DFT results

Pnma TiSi(110) on I41/amd TiO2(101) was studied in r2SCAN+rVV10, where its minimum atom–atom distance between film and substrate equals 1.78 Å and its interface dipole potential equals -0.979 eV. CsAg3F6 (P1, #1) was studied in r²SCAN, where its average net Bader charge per Cs atom equals 0.93 e, its average net Bader charge per Ag atom equals 1.09 e and its average net Bader charge per F atom equals -0.70 e. LaIr4Ga6 (P-6m2, #187) was studied in r²SCAN, where its reflectivity at 450 nm equals 53 %, its reflectivity at 550 nm equals 59 %, its reflectivity at 633 nm equals 59 % and its reflectivity at 650 nm equals 59 %. Within r2SCAN+rVV10, Tl3CeY2Te6 (C2/m, #12) is found to have a zz component of the Y electric-field-gradient tensor in its principal axis system of -0.33 ×10²¹ V/m² and an electric field gradient asymmetry η at the yttrium nucleus of 0.73. Within r2SCAN+U, LaCuTa2O7Br (P4/mmm) is found to have a calculated smallest valence-to-conduction band separation at the same k-point of 1.02 eV and a bandgap calculated with spin–orbit coupling (SOC) of 0.97 eV. Cs2RbPuBr6 (P21/c, #14) was studied in r2SCAN+U, where its avg. Bader vol. (Cs) equals 42.0 Å^3, its avg. Bader vol. (Rb) equals 29.1 Å^3, its avg. Bader vol. (Pu) equals 21.4 Å^3 and its avg. Bader vol. (Br) equals 46.2 Å^3. A15 V3Pt (Pm-3n) was studied in r²SCAN, where its average on-site force constant of V equals 153 N/m and its average on-site force constant of Pt equals 204 N/m. Within MACE-MPA-0 (machine-learned potential), TlVTe3 (C2221, #20) is found to have a minimum optical phonon frequency ω_min at the Γ point (imaginary modes negative) of -26.33 cm⁻¹. B3 MgS was studied in Boltzmann equation in r2SCAN, where its Wigner coherence term as a fraction of the total lattice thermal conductivity at room temperature (r2SCAN, Boltzmann transport) equals 0.41 %, its κL,max/κL,min at room temperature (r2SCAN, BTE) equals 1.00, its r2SCAN BTE phonon thermal conductivity κph in the direction of poorest heat conduction at room temperature equals 43.36 W m⁻¹ K⁻¹, its mean phonon Γ/ω at room temperature (r2SCAN BTE) equals 0.63 % and its κl,avg at room temperature (r²SCAN) equals 43.4 W m⁻¹ K⁻¹. The (1 1 0) surface of Ir2FeGa (Fm-3m, #225) was studied in r²SCAN, where its specific surface energy equals 1.92 J m⁻². NaCo(SO4)2 (C2/m, #12) was studied in r2SCAN+U, where its calculated smallest valence-to-conduction band separation at the same k-point equals 0.98 eV. eskolaite (Cr2O3) was studied in PBE+D3, where its highest vibrational frequency at Γ including longitudinal-transverse optical splitting equals 661 cm⁻¹. PaRu3 (Pm-3m, #221) was studied in r²SCAN, where its ħω_p (intraband, unscreened) equals 6.72 eV, its lowest plasmon energy ħω_pl equals 11.90 eV, its plasmonic figure of merit −ε′/ε″ at 633 nm equals 0.55, its solar absorptivity of the opaque material equals 31 %, its VLT (10 nm film) equals 23 % and its average imaginary part of the interband relative permittivity (800–2500 nm) equals 64. Within HSE06, RbAgAuBr6 (P1, #1) is found to have a largest sphere-integrated Ag moment magnitude of 0.30 μ_B and a largest sphere-integrated Br moment magnitude of 0.18 μ_B. Within HSE06 + spin-orbit coupling, Al0.1875Ga0.8125Sb/In0.125Ga0.875As0.1875Sb0.8125 on GaSb(110) is found to have a barrier height for electrons going from Al0.1875Ga0.8125Sb to In0.125Ga0.875As0.1875Sb0.8125 of -0.454 eV, a barrier height for holes going from Al0.1875Ga0.8125Sb to In0.125Ga0.875As0.1875Sb0.8125 of -0.016 eV, a calculated Eg(Al0.1875Ga0.8125Sb) of 0.802 eV and a calculated Eg(In0.125Ga0.875As0.1875Sb0.8125) of 0.331 eV. Ga2AlAs3 (I-4m2, #119) (biaxially strained by +2% in the (001) plane, cell otherwise fixed) was studied in PET-OMAD-S (machine-learned potential), where its elastic strain energy equals 7.897 meV per atom and its mean in-plane stress σ∥ (positive = tensile) equals 2.653 GPa. Within PBEsol, Ta4CuNi2 (Cmmm, #65) is found to have a mean atomic volume of 14.5 Å³/atom. CaMgPb2P4 (P2221, #17) (2/2 superlattice) was studied in PBEsol, where its mean atomic volume equals 28.3 Å³/atom. α-SrTa2O6 was studied in r2SCAN+rVV10, where its shear modulus equals 83 GPa and its tensile modulus equals 209 GPa. Within HSE06, Y3Fe2Ga3O12 garnet is found to have a calculated band gap of 4.06 eV. Within r²SCAN, Ni9InGe2 (P4/mmm) is found to have a calculated band gap of 0.00 eV. the interface of K0.5Na0.5NbO3 with BaHf0.75Ti0.25O3, (001) orientation, at the in-plane lattice constant of PrScO3 was studied in a dielectric-dependent hybrid + spin-orbit coupling, where its barrier height for holes going from K0.5Na0.5NbO3 to BaHf0.75Ti0.25O3 equals 0.447 eV, its calculated Eg(K0.5Na0.5NbO3) equals 2.875 eV and its calculated Eg(BaHf0.75Ti0.25O3) equals 4.534 eV. BaFeRuP2 (I-4m2, #119) was studied in r²SCAN, where its largest sphere-integrated spin magnetisation equals 2.21 μ_B. The (1 0 1) surface of EuCu4Al8 (I4/mmm, #139) (outermost layer Al, subsurface Cu2Al2) was studied in r²SCAN, where its electron work function equals 4.39 eV.